DFT results

AlGaSb2 (R3m, no. 160) | SevenNet-0 (machine-learned potential) | unit cell volume (hexagonal axes) 362.5 Å³ | number of formula units Z 3 | volume per atom 30.21 Å³
Al5N2PAs2 (Cm) | r²SCAN | unit cell volume 327.8 Å³ | number of atoms in the cell 20
CaRb2Te4Th (P2/m, no. 10) | r2SCAN+rVV10 | unit cell volume 310.3 Å³ | number of formula units Z 1 | volume per atom 38.79 Å³
CsSb2Se6 (Fd-3m, no. 227) | PBE | unit cell volume 2510 Å³ | number of atoms in the cell 72 | volume per atom 34.87 Å³
Ag2Al2La (Fmmm, no. 69) | r²SCAN | unit-cell volume (Z = 4) 430.3 Å³
LaO12Re3 (P63/m, no. 176) | r2SCAN+rVV10 | unit cell volume (32 atoms) 526.1 Å³
BiCoLaSn2 (P4/mmm, no. 123) | r2SCAN+rVV10 | volume of the conventional unit cell (Z = 1) 125.8 Å³
Mo3ReV4 (Fmmm, no. 69) | HSE06 | cell volume (Z = 4) 449.7 Å³
STeTlY (R3m, no. 160) | PET-MAD-S 1.6 (machine-learned potential) | unit-cell volume (hexagonal axes) 370.7 Å³ | number of formula units Z 3
Ra2BiO3I (P21/m) | r2SCAN+rVV10 | conventional cell volume 383.3 Å³ | number of formula units Z 2
half-Heusler BiNiY | r2SCAN+rVV10 | unit-cell volume (Z = 4) 264.7 Å³
InGaScAlO6 (Cm) | PET-MAD-S 1.6 (machine-learned potential) | cell volume V (Z = 2) 235.4 Å³
CuGaGe2N4 (I-4) | r2SCAN+rVV10 | unit cell volume (16 atoms) 176.6 Å³ | volume per atom 11.04 Å³
FeSbV (P63/mmc, no. 194) | r²SCAN (remark: doubtful: the cells may differ in a second way, such as a distortion that only some of them made, so their differences needn't come from the stated change) | conventional cell volume (Z = 2) 90.64 Å³
Zn7P (Fm-3m) | BLYP | unit cell volume (Z = 4) 534.6 Å³
HfMoSi8Ti2 (Pm, no. 6) | PET-OMAD-S (machine-learned potential) | unit cell volume 172.1 Å³ | number of atoms in the cell 12
AuBi (P63/mmc, no. 194) | r2SCAN-L | unit cell volume (Z = 2) 104.9 Å³
SiTi3 (Pm-3m, no. 221) | r²SCAN | unit-cell volume 62.08 Å³ | number of formula units Z 1
HgMg2Ti (P4/mmm, no. 123) | SG4 | volume of the unit cell 75.49 Å³ | number of formula units Z 1 | volume per atom 18.87 Å³
ordered In0.2Ga0.8P0.8Sb0.2 (Cm, no. 8) | PET-OMAD-S (machine-learned potential) | conventional cell volume 451.5 Å³ | number of atoms in the cell 20 | volume per atom 22.57 Å³
AuK3S2 (R32, no. 155) | HSE06 | volume of the unit cell (hexagonal axes) 724.8 Å³ | number of atoms in the cell 18
S2Sc3Te2 (R-3m, no. 166) | r²SCAN | unit-cell volume (hexagonal axes, Z = 3) 501.9 Å³ | volume per atom 23.90 Å³
AlGaPt (F-43m, no. 216) | MACE-MPA-0 (machine-learned potential) | unit cell volume (Z = 4) 212.1 Å³ | volume per atom 17.68 Å³
O2Ti (P3221, no. 154) | LDA | volume of the unit cell 173.5 Å³ | number of atoms in the cell 9